Computed values

compound  symmetry  functional  remark  result
rhombohedral Al<sub>2</sub>O<sub>3</sub>  R-3, no. 148  MACE-MPA-0+D3(BJ) (machine-learned potential)  -  unit cell volume (hexagonal axes) 269.8 Å³; number of atoms in the cell 30
tetragonal Ta<sub>2</sub>WRu<sub>2</sub>  I4mm, no. 107  r2SCAN  -  unit cell volume (10 atoms) 158.7 Å³
monoclinic Fe<sub>8</sub>PdGa<sub>7</sub>Te<sub>8</sub>O<sub>48</sub>  C2, no. 5  HSE06  -  unit cell volume 1524 Å³; number of formula units Z 2; volume per atom 10.58 Å³
CaCuAl2  Cmcm  r2SCAN  -  cell volume (Z = 4) 307.0 Å³
trigonal Cs<sub>4</sub>Sn<sub>3</sub>PbSb<sub>4</sub>  P3m1, no. 156  PET-MAD-S 1.6 (machine-learned potential)  -  conventional cell volume 505.2 Å³; number of formula units Z 1; volume per atom 42.10 Å³
Ba2CdTeS6  I4/m  r²SCAN+D3(BJ)  doubtful: it relaxed to a cell whose proportions differ from the given one's by over 8%  volume of the conventional unit cell (20 atoms) 504.8 Å³
chalcopyrite-type CuPN<sub>2</sub>  -  r²SCAN+rVV10  -  unit-cell volume 152.0 Å³; number of atoms in the cell 16
orthorhombic ordered Mg<sub>0.5</sub>Cd<sub>0.5</sub>S  Pmc2<sub>1</sub>, no. 26  r²SCANh  -  volume of the conventional unit cell (8 atoms) 191.2 Å³; volume per atom 23.90 Å³
monoclinic K<sub>2</sub>ThSnSeS<sub>3</sub>  Pm, no. 6  r2SCAN  -  unit-cell volume (8 atoms) 232.0 Å³
rhombohedral Mg<sub>2</sub>RuGa<sub>3</sub>  R-3m, no. 166  r²SCAN+D3(BJ)+SOC  -  conventional cell volume (hexagonal axes) 289.7 Å³; number of atoms in the cell 18; volume per atom 16.10 Å³
orthorhombic TiCo<sub>2</sub>Ga<sub>3</sub>  Cmcm, no. 63  r2SCAN  -  cell volume 330.8 Å³; number of formula units Z 4
orthorhombic Na<sub>2</sub>BeS<sub>2</sub>  Ibam, no. 72  r2SCAN  -  cell volume V (20 atoms) 366.4 Å³; volume per atom 18.32 Å³